Computed values

With PET-OMat-S (machine-learned potential), we obtain for Cs2SrZn2S4 (C2/m) a cell volume V (Z = 2) of 522.0 Å³.
Calculations on AgAu3In (C2/c) with PET-OMat-S (machine-learned potential) yield a cell volume V (Z = 4) of 373.5 Å³ and a volume per atom of 18.68 Å³.
Calculations on NaZnSeH (R-3m) with GGA-PBEsol yield a cell volume V (hexagonal axes) of 431.9 Å³, a number of atoms in the cell of 24 and a volume per atom of 18.00 Å³.
With TM, we obtain for Hf2PdN (R-3m) a cell volume V (hexagonal axes, Z = 3) of 179.6 Å³.
Calculations on Pd3In (Pm-3m) with rSCAN yield a cell volume V (Z = 1) of 64.11 Å³.
With r²SCAN, we obtain for Ni2Pt3 (P4/m) a cell volume V (Z = 2) of 136.3 Å³ and a volume per atom of 13.63 Å³.
Calculations on Al2NP (P3m1) with GGA-PBEsol yield a cell volume V (4 atoms) of 59.74 Å³.
Calculations on SiC2As4 (Pn-3m) with MS0 yield a cell volume V of 991.0 Å³ and a number of atoms in the cell of 14.
Calculations on α-Ti (P63/mmc) with PET-OMat-S (machine-learned potential) yield a cell volume V (2 atoms) of 34.66 Å³.
Calculations on ZrSnO4 (P2_12_12_1) with GGA-PBEsol yield a cell volume V of 266.6 Å³ and a number of formula units Z of 4.
Calculations on KCuOsBr6 (P312) with r2SCAN+rVV10 yield a cell volume V (Z = 1) of 268.1 Å³.
With WC, we obtain for lanthanum lutetium oxide (R-3) a cell volume V (hexagonal axes) of 459.1 Å³ and a number of atoms in the cell of 30.
With HSE06, we obtain for Zn3SeTe2 (P6_3mc) a cell volume V (Z = 2) of 324.1 Å³.
With rVV10, we obtain for Ti2MoSeTe5 (Cm) a cell volume V of 480.9 Å³, a number of formula units Z of 2 and a volume per atom of 26.72 Å³.
With r²SCAN, we obtain for Ba2IrO4 (C2/c) a cell volume V (Z = 12) of 1351 Å³.
With PBE+D3, we obtain for BP (P63/mmc) a cell volume V of 40.31 Å³ and a number of formula units Z of 2.